ThBiPo in Pnma was studied in r2SCAN+rVV10, where its cell volume equals 393.2 Å³ and its number of atoms in the cell equals 12.

Within PW91, Heusler LiIrGa2 is found to have a unit cell volume of 227.6 Å³ and a number of formula units Z of 4.

tetragonal SrC2 was studied in RPBE, where its volume of the conventional unit cell (6 atoms) equals 120.9 Å³.

BiCrOS2 in Pnma was studied in PBE, where its unit-cell volume equals 351.6 Å³ and its number of atoms in the cell equals 20.

Within r2SCAN+rVV10, RbGeICl2 in Cm is found to have a unit-cell volume (10 atoms) of 346.9 Å³.

Within PET-OMat-S (machine-learned potential), tetragonal SrFeB in P4/nmm, no. 129 is found to have a cell volume of 122.9 Å³, a number of atoms in the cell of 6 and a volume per atom of 20.49 Å³.

tetragonal AgCu2Al4 in I4/mmm, no. 139 was studied in MACE-MPA-0 (machine-learned potential), where its unit cell volume (Z = 2) equals 226.9 Å³.

Within SevenNet-0 (machine-learned potential), tetragonal SrZnCl4 in I41/a, no. 88 is found to have a volume of the unit cell (24 atoms) of 636.3 Å³.

Within PBEsol, CaIrNiSi2 in I-4m2 is found to have a unit cell volume of 156.7 Å³ and a number of formula units Z of 2.

tetragonal CsAgMgSe2 in P-4m2, no. 115 was studied in PET-OMat-S+D3(BJ) (machine-learned potential), where its unit cell volume equals 153.0 Å³ and its number of formula units Z equals 1.

cubic Ba2CaH6 in Fm-3m, no. 225 was studied in optB88-vdW, where its unit cell volume equals 610.1 Å³ and its number of formula units Z equals 4.

rhombohedral Ga2Al3P2As3 in R3m, no. 160 was studied in PBEsol, where its unit cell volume (hexagonal axes) equals 654.0 Å³ and its number of atoms in the cell equals 30.

Within HSE06, rhombohedral HfNb2Si2C5 in R3m, no. 160 is found to have a conventional cell volume (hexagonal axes, Z = 3) of 387.6 Å³.

Within r²SCAN, bcc Nb is found to have a conventional cell volume of 35.99 Å³ and a number of atoms in the cell of 2.

Within r2SCAN+D3(BJ)-ATM+SOC, rhombohedral Mo2WB6 in R-3m, no. 166 is found to have a cell volume V (hexagonal axes) of 235.4 Å³ and a number of formula units Z of 3.

Within r2SCAN+U+rVV10, triclinic FeTa2S6 in P1, no. 1 is found to have a cell volume V of 180.8 Å³ and a number of formula units Z of 1.

Within rMS-RPBEl, cubic MgRh2Si in Fm-3m, no. 225 is found to have a unit cell volume (Z = 4) of 212.7 Å³.

Within PBE, Cr2FeRuN in P4/mmm is found to have a cell volume of 54.16 Å³ and a number of formula units Z of 1.

Within BEEF-vdW, tetragonal SrNiAlGe2 in I4mm, no. 107 is found to have a unit cell volume of 197.9 Å³ and a number of atoms in the cell of 10.

Within r²SCAN, monoclinic Mg2NbN3 in C2/c, no. 15 is found to have a unit-cell volume of 499.7 Å³ and a number of formula units Z of 8.

CsLu7Se11 in Cmce was studied in HSEsol, where its cell volume equals 4250 Å³ and its number of atoms in the cell equals 152.

Within r²SCAN, VMn2Ga5 in I4/mmm is found to have a unit cell volume of 231.2 Å³ and a number of formula units Z of 2.

monoclinic Ra2SrMoO6 in C2/m, no. 12 was studied in r2SCAN+U, where its volume of the unit cell equals 326.4 Å³ and its number of atoms in the cell equals 20.

Within rVV10, rhombohedral CaZnAsCl in R-3m, no. 166 is found to have a conventional cell volume (hexagonal axes) of 568.0 Å³ and a number of atoms in the cell of 24.